DFT results

With rev-vdW-DF2, we obtain for rhombohedral disilicon hexabromide (space group R-3, #148) (remark: doubtful: two programs disagree under rev-vdW-DF2) a cell volume (hexagonal axes, Z = 6) of 790.3 Å³.
With BLYP, we obtain for tetragonal TiNb2Si2 (space group P4/mbm, #127) a cell volume (10 atoms) of 163.8 Å³ and a volume per atom of 16.38 Å³.
Calculations on monoclinic BiSc2AlTe5 (space group Pm, #6) with r²SCAN+rVV10 yield a cell volume (54 atoms) of 1691 Å³ and a volume per atom of 31.31 Å³.
With r²SCAN, we obtain for monoclinic Sc3US6 (space group P2_1/m, #11) a cell volume (Z = 2) of 412.0 Å³.
With r²SCAN, we obtain for Li2MgGeS4 (space group I-4) a cell volume of 334.6 Å³ and a number of formula units Z of 2.
Calculations on ZnV2Se4 (space group C2/m) with r²SCAN yield a cell volume (14 atoms) of 259.8 Å³.
Calculations on triclinic Be4ZnCdSe6 (space group P1, #1) with GGA-PBEsol yield a cell volume of 231.2 Å³ and a number of formula units Z of 1.
Calculations on A15 Nb3Ga with PET-OMAD-S (machine-learned potential) yield a cell volume (Z = 2) of 134.4 Å³ and a volume per atom of 16.80 Å³.
With r²SCAN, we obtain for Ru2O5 (space group C2/c) a cell volume of 296.0 Å³ and a number of atoms in the cell of 28.
Calculations on Pt2Mo-type MoNi2 with PET-OMAD-S (machine-learned potential) yield a cell volume of 71.37 Å³, a number of formula units Z of 2 and a volume per atom of 11.89 Å³.
With PET-OMAD-S (machine-learned potential), we obtain for orthorhombic Na2AgP (space group Cmcm, #63) a cell volume (16 atoms) of 339.4 Å³.
With PET-OMAD-S (machine-learned potential), we obtain for hexagonal Ti3Sn a cell volume (8 atoms) of 138.7 Å³.